r²SCAN+U run on Li4Nb2Ni3O16Sn3 (Cm) finished: calculated density = 5.38 g cm⁻³, energy above the lowest-energy combination of other phases = 40 meV atom⁻¹
DFT (r2SCAN) run on Cr4CuMnS8 (F-43m) finished: Cu-projected ⟨ωph⟩ = 134 cm-1, Mn-projected ⟨ωph⟩ = 186 cm-1, Cr-projected ⟨ωph⟩ = 221 cm-1, S-projected ⟨ωph⟩ = 266 cm-1
r²SCAN+rVV10 run on CuInMn2Se4 (I-42m), T = 300 K finished: phononic part of the thermal conductivity = 5.3 W m⁻¹ K⁻¹, monoisotopic lattice thermal conductivity = 5.3 W m⁻¹ K⁻¹, lattice thermal conductivity of a polycrystal with 100 nm grains = 2.7 W m⁻¹ K⁻¹, lattice thermal diffusivity = 3.2 mm²/s, volumetric heat capacity at constant volume = 1.62 MJ/(m³ K), heat-capacity-weighted anharmonic linewidth (% of frequency) = 2.1
DFT (r2SCAN) run on high-pressure clinoenstatite (MgO3Si) (C2/c) finished: shortest Si–O bond length = 1.59 angstrom, shortest Mg–O bond length = 2.00 angstrom